- Hf$_{2}$Zn$_{3}$In$_{3}$ (Pmmm, no. 47): r2SCAN absorption cross section per unit volume of a small sphere in water from 400 to 700 nm 10 μm²/μm³, absorption cross section per unit volume of a small sphere in water from 700 to 1350 nm 5.7 μm²/μm³
- Zr$_{5}$Au$_{3}$B (P6$_{3}$/mcm, no. 193): r2SCAN absorption cross section per unit volume of a small sphere in water from 400 to 700 nm 17 μm²/μm³, absorption cross section per unit volume of a small sphere in water from 700 to 1350 nm 4.0 μm²/μm³
- Ag$_{4}$In (Fdd2, no. 43): r2SCAN absorption cross section per unit volume of a small sphere in water from 400 to 700 nm 15 μm²/μm³, absorption cross section per unit volume of a small sphere in water from 700 to 1350 nm 2.8 μm²/μm³
- SrPd$_{3}$Rh$_{4}$O$_{12}$ (Im$\bar{3}$, no. 204): r2SCAN absorption cross section per unit volume of a small sphere in water from 400 to 700 nm 12 μm²/μm³, absorption cross section per unit volume of a small sphere in water from 700 to 1350 nm 6.9 μm²/μm³